Calculations on Cr3Si-type Nb₃Os with PET-OMAD-S (machine-learned potential) yield a volume of the conventional unit cell (Z = 2) of 134.0 Å³.
Calculations on Ti2GeSi3 (C2) with DFT (PBE) yield a volume of the conventional unit cell of 176.3 Å³ and a number of formula units Z of 2.
Calculations on trigonal SnSiC₂ (#156) with MACE-MPA-0 (machine-learned potential) yield a volume of the conventional unit cell of 54.25 Å³, a number of formula units Z of 1 and a volume per atom of 13.56 Å³.
With r2SCAN meta-GGA, we obtain for orthorhombic Ra₂PdH₄ (#36) a volume of the conventional unit cell of 556.4 Å³ and a number of formula units Z of 4.
With r²SCAN+rVV10, we obtain for monoclinic ZrS₃ (#11) a volume of the conventional unit cell (Z = 2) of 167.4 Å³.
Calculations on CSi2O6 (C2) with DFT (PBE) yield a volume of the conventional unit cell (Z = 2) of 193.0 Å³.
Calculations on Cs2Rb3LiF6 (C2) with DFT-LDA yield a volume of the conventional unit cell of 473.9 Å³ and a number of atoms in the cell of 24.
With rigid-ion Morse (force field), we obtain for monoclinic TiSiO₄ (#3) a volume of the conventional unit cell of 279.8 Å³ and a number of formula units Z of 3.